{"formula": "Cd2BiK3O6", "sg": "C2/m", "xc": "r²SCAN shifted to the HSE06 gap", "RI (λ = 589 nm, ⊥ ab plane)": 1.96, "RI at 589 nm (along b)": 2.05, "refractive index along the a axis at 589 nm": 2.05}
{"formula": "BaAg2SnSeS3", "sg": "P1", "xc": "r²SCAN+rVV10 shifted to the HSE06 gap", "refractive index n at 47° from [100] (λ = 589 nm)": 2.57, "index of refraction at 589 nm along a principal axis tilted 40° from b": 2.79, "index of refraction at 589 nm for light polarized 44° from the c-axis": 2.82}
{"formula": "Tl5AsS4Cl2", "sg": "Amm2", "xc": "r²SCAN+rVV10 shifted to the HSE06 gap", "refractive index along the a axis at 589 nm": 3.26, "RI at 589 nm (along b)": 2.79, "real part of the refractive index for E ∥ c at 589 nm": 2.59}
{"formula": "C5H5BrN2", "sg": "P21/c", "xc": "r²SCAN+rVV10 shifted to the HSE06 gap", "RI at 589 nm (along b)": 1.69, "refractive index n at 8° from [100] (λ = 589 nm)": 1.95, "index of refraction at 589 nm almost perpendicular to the ab-plane": 2.05}